{"formula": "MgBr2", "sg": "Pnma", "xc": "time-dependent LDA", "main peak of electron energy loss by TDDFT [eV]": 18.2}
{"formula": "LiAlCl4", "sg": "I-4", "xc": "time-dependent LDA", "main peak of electron energy loss by TDDFT [eV]": 19.3}
{"formula": "LiMoRh6", "sg": "#187", "xc": "time-dependent r2SCAN", "main peak of electron energy loss by TDDFT [eV]": 29.1}
{"formula": "VMoPt", "sg": "#123", "xc": "time-dependent LDA", "main peak of electron energy loss by TDDFT [eV]": 25.7}
{"formula": "W4Cr", "sg": "#87", "xc": "time-dependent LDA", "main peak of electron energy loss by TDDFT [eV]": 25.5}
{"formula": "SrN2 (strontium diazenide)", "sg": "#139", "xc": "time-dependent r2SCAN", "main peak of electron energy loss by TDDFT [eV]": 30.8}
{"formula": "KPCl6", "sg": "#148", "xc": "time-dependent LDA", "main peak of electron energy loss by TDDFT [eV]": 23.5}
{"formula": "LiHCl2", "sg": "#31", "xc": "time-dependent LDA", "main peak of electron energy loss by TDDFT [eV]": 20.6}